First-principles data

Crystal; Symmetry; Case; Theory; Remark; Result
Fr6H5F; C2/m; -; r2SCAN+rVV10; -; V/N 31.8 Å3/atom
huntite-type gadolinium chromium borate; -; -; r²SCAN; -; formation energy from the elements -2.71 eV/atom
NpAm4O10; I4/mmm; -; r²SCAN; -; "mean net atomic charge of Np from Bader analysis 2.63 e; mean net atomic charge of Am from Bader analysis 2.33 e; mean net atomic charge of O from Bader analysis -1.19 e"
Cr2 Mn1 Te6 Tl2; C2/m; -; r2SCAN+rVV10; -; "net magnetization 0.33 T; spin polarisation at the Fermi level 75 %"
chalcopyrite copper gallium ditelluride; -; +3% strain applied along the [100] axis; r²SCAN; -; V/N 27.6 Å3/atom
cubic YNiBi (110) with an orthorhombic Ti3B4 (001) overlayer; -; -; r2SCAN+rVV10; this method failed a lab check: work of separation; ideal work of separation (W_sep) 2.35 J/m^2
Ag2 Cd1 Se1 Si1 Te3; Cm; -; r2SCAN+rVV10; -; "C44 17.0 GPa; C55 19.2 GPa; C66 8.7 GPa; C15 1.2 GPa; C25 2.3 GPa; C35 2.2 GPa"
Ba1 Ge1 P1; Pmma; -; r2SCAN+rVV10; -; "magnitude of e²qQ/h at the Ge site 73.7 MHz; highest Ge NQR frequency 12.2 MHz; principal EFG component V_zz at the P site 5.02 ×10²¹ V/m²; η_Q(P) 0.80"
BaSr2PbS4; Imma; -; r2SCAN+rVV10; -; "b-axis electron effective mass 0.36 m0; electron m* (∥ a) 0.39 m0; electron effective mass along c 1.4 m0"
Na2HgF6; Pnnm; -; r2SCAN shifted to the HSE06 gap; -; "a-axis refractive index at 589 nm 1.73; n (E ∥ b, λ = 589 nm) 1.90; refractive index along the c axis at 589 nm 1.84"
C9H24Ga2N2; P2/c; -; r2SCAN+rVV10; -; "b-axis hole mass m_h,b 7.5 m0; hole effective mass at 11° from [101] 12 m0; hole effective mass at 19° from [10−1] 14 m0"
Br1 F5 Rb6; C2/m; -; r2SCAN+rVV10; -; V/N 24.7 Å3/atom